cubic perovskite CsF3Hg by DFT (r2SCAN) → modulus of elasticity in shear 19.0 GPa, E 51.6 GPa, Poisson's ratio ν 0.36, ρ_calc 6.72 g cm⁻³, bulk modulus 60.3 GPa, Ranganathan–Ostoja-Starzewski anisotropy index 0.57
Fe2VS4 in Cm by DFT (r2SCAN) → modulus of elasticity in shear 42.1 GPa, E 106 GPa, Poisson's ratio ν 0.26, ρ_calc 4.17 g cm⁻³, bulk modulus 73.9 GPa, Ranganathan–Ostoja-Starzewski anisotropy index 0.11